Computed values

r2SCAN run on Nb11O13 (space group P4/mmm) finished: conventional cell volume = 296.6 Å³, number of formula units Z = 1
r2SCAN run on ScZrIn6 (space group P4/mmm) finished: cell volume V = 179.9 Å³, number of formula units Z = 1